Simulation summary

When NiCu₂Al₃ [P4/mmm, no. 123] is calculated with r²SCAN, the volume of the unit cell is 74.86 Å³ and the number of atoms in the cell is 6.

We ran PET-OMAD-S (machine-learned potential) on Rb₂YScSe₄ [P2/m, no. 10] and found that its volume of the unit cell is 225.3 Å³ and its number of formula units Z is 1.